First-principles data

- orthorhombic Y2SiO4S (Pbcm): r2SCAN modulus of rigidity (G) 68.7 GPa, elastic modulus 167 GPa, transverse contraction ratio 0.22, mass density 4.48 g cm⁻³, inverse volume compressibility 95.5 GPa, universal anisotropic index 0.24; vs experiment: Y2SiO4S (phase not stated): density 4.513 g/cm³ (X-ray density)
- orthorhombic La3In3Al2 (Cmcm): r2SCAN modulus of rigidity (G) 36.2 GPa, elastic modulus 90.1 GPa, transverse contraction ratio 0.25, mass density 6.09 g cm⁻³, inverse volume compressibility 58.9 GPa, universal anisotropic index 0.48
- tetragonal HfSnO4 (I4_1md): r2SCAN modulus of rigidity (G) 101 GPa, elastic modulus 262 GPa, transverse contraction ratio 0.30, mass density 8.09 g cm⁻³, inverse volume compressibility 213 GPa, universal anisotropic index 1.6
- rhombohedral TaSeS (R3m): r²SCAN+rVV10 modulus of rigidity (G) 29.7 GPa, elastic modulus 74.3 GPa, transverse contraction ratio 0.25, mass density 7.68 g cm⁻³, inverse volume compressibility 37.5 GPa, universal anisotropic index 5.7
- cubic Mn3AlB (Pm-3m): r2SCAN modulus of rigidity (G) 89 GPa, elastic modulus 204 GPa
- monoclinic NaTiO2 (C2/m): r²SCAN+U modulus of rigidity (G) 68.7 GPa, elastic modulus 172 GPa, transverse contraction ratio 0.25, mass density 3.87 g cm⁻³, inverse volume compressibility 110 GPa, universal anisotropic index 0.88
- β-InSe: r2SCAN modulus of rigidity (G) 11 GPa, elastic modulus 29 GPa
- monoclinic Ca4FeO5 (C2/m): r²SCAN+U modulus of rigidity (G) 77.4 GPa, elastic modulus 192 GPa, transverse contraction ratio 0.24, mass density 3.77 g cm⁻³, inverse volume compressibility 122 GPa, universal anisotropic index 0.06